Calculated properties

| compound | symmetry | system | functional | remark | result | experiment |
|---|---|---|---|---|---|---|
| WO(P₂O₇) | C2/m, No. 12 | oxygen-site carbon, site 8j at 0.11 0.26 0.11 | r2SCAN+rVV10 with HSE06 band edges | further charges may be stable | number of singly occupied orbitals in the +4 charge state 0.00; number of singly occupied orbitals in the +2 charge state 0.00; number of singly occupied orbitals in the +1 charge state 1; number of singly occupied orbitals in the 0 charge state 0.00; number of singly occupied orbitals in the -1 charge state 1 | - |
| Ga3AlN4 | Pm | at 600 K | r2SCAN meta-GGA | - | third-order force as a percentage of the second-order force for classical thermal displacements 19; percent 4-phonon contribution to τ⁻¹ of heat-carrying phonons 7; off-diagonal contribution to lattice thermal conductivity in percent 0.00 | - |
| GaRhSe₃ | P2₁/m, No. 11 | - | r2SCAN+rVV10 | - | centre of gravity of the occupied Se 4p states with respect to the top of the valence band -3.01 eV | - |
| HfTi4Ir5 | P4/mmm | - | r2SCAN meta-GGA | - | absorptive part of the interband relative permittivity at 3 eV 22; absorptive part of the interband relative permittivity at 5 eV 15 | - |
| Be₃(AsO₄)₂ | C2/c, No. 15 | - | r2SCAN meta-GGA | - | avg. Bader charge (Be) 1.77 e; avg. Bader charge (As) 2.90 e; avg. Bader charge (O) -1.39 e | - |
| SrVF₅ | P2₁/c, No. 14 | - | r2SCAN+U | - | net magnetization 0.00 μ_B/atom | - |
| C₁₆H₁₅N₃ | P-1, No. 2 | - | r2SCAN+D4 | - | net magnetization 0.00 μ_B/atom | - |
| Eu₂MgH₆ | P-3m1, No. 164 | - | r2SCAN meta-GGA | - | 5d orbital population per Eu atom (occupied states) 1.6; centre of gravity of the occupied Eu 5d states with respect to the top of the valence band -4.79 eV; 4f orbital population per Eu atom (occupied states) 6.9; centre of gravity of the occupied Eu 4f states with respect to the top of the valence band -0.44 eV; 1s orbital population per H atom (occupied states) 1.3; centre of gravity of the occupied H 1s states with respect to the top of the valence band -4.84 eV | - |
| Re3Co | P63/mmc | - | PET-OMat-S (machine-learned potential) | - | formation energy per atom -0.07 eV per atom | - |
| ordered Sr₀.₂₅Ca₀.₇₅S | Cmmm, No. 65 | - | r2SCAN meta-GGA | - | ε(0) 11.0 | - |
| Mg₂PdAu₃Zn₁₀ | Cm, No. 8 | - | r2SCAN meta-GGA | - | volume per atom 15.8 A^3/atom | - |
| YV2B6 | P6/mmm | - | r2SCAN meta-GGA | - | Drude plasma frequency 3.48 eV; Fermi velocity v_F (rms) 3.91 ×10⁵ m/s; ρλ 16.9 ×10⁻¹⁶ Ω m²; minimum plasma frequency 3.34 eV; ħω_p (max) 3.75 eV; ρλ along the most favorable axis 14.4 ×10⁻¹⁶ Ω m² | - |
| Ca₂PtGaO₆ | R-3, No. 148 | at 16 GPa | MACE-MPA-0 (machine-learned potential) | - | wavenumber of the lowest-lying optical phonon at the Brillouin zone centre (negative if imaginary) -30.68 cm-1 | - |
| Ba2CrMnRu2H12 | Pc | - | r2SCANh | - | computed energy band gap 1.93 eV | - |
| CuAl3As2Se2 | P-4m2 | N on Se's site | r2SCAN with HSE06 band edges | further charges may be stable | number of singly occupied orbitals in the 0 charge state 1; number of singly occupied orbitals in the -1 charge state 0.00 | - |
| Pb3Zr2TiO9 | Cm | - | r2SCAN meta-GGA | - | C46 11.5 GPa | - |
| BaC₂O₄ | P-1, No. 2 | - | r2SCAN meta-GGA | - | C24 -15.5 GPa; C25 -2.2 GPa; C26 -13.1 GPa; C34 -22.1 GPa; C35 -10.2 GPa; C36 0.7 GPa | - |
| cubic perovskite RbPbF₃ | - | - | r2SCAN shifted to the HSE06 gap | - | refractive index in the long-wavelength limit 1.65; high-frequency dielectric constant 2.73; RI at 589 nm 1.69; V_d 22; E_onset (direct absorption, α = 1/μm) 3.96 eV; computed absorption edge offset above E_g 0.02 eV | - |
| cubic lanthanum nitride (100) covered by tetragonal germanium dioxide (110), fit 2 | - | - | r2SCAN+rVV10 | - | work of separation 1.42 J/m2; closest atomic contact across the interface 1.79 angstrom; dipole potential step across the interface 2.98 eV | - |
| MnFe2PdCo2 | P4mm | - | PBEsol+DMFT | - | largest lasting magnetic moment of any d shell in the paramagnetic regime 3.754 μ_B; max. d-shell μ_inst 3.873 μ_B | - |
| luzonite-type Ga₀.₇₅Al₀.₂₅As | - | As(3d5/2) photoemission peak | HSE06 hybrid DFT | - | E_B referred to the valence-band maximum (VBM) 39.91 eV | - |
| Mg₂B₂O₅ | P-1, No. 2 | native magnesium interstitial | HSE06 hybrid DFT | further charges may be stable | transition level (2+/0) above E_v 5.00 eV; transition level (2+/0) below E_c 2.17 eV | - |
| BaB6 | Pm-3m | - | revPBE+D3 | - | formation energy per atom -0.45 eV per atom | formation enthalpy = -0.493 eV/atom (298 K) |
| CdZn₂Te₃ | Cc, No. 9 | tellurium-on-cadmium antisite defect | r2SCAN+rVV10 with HSE06 band edges | - | double donor level (2+/+) above E_v 0.11 eV; double donor level (2+/+) below E_c 1.90 eV; donor level (+/0) above E_v 0.54 eV; donor level (+/0) below E_c 1.47 eV; acceptor level (0/-) above E_v 1.35 eV; acceptor level (0/-) below E_c 0.66 eV | - |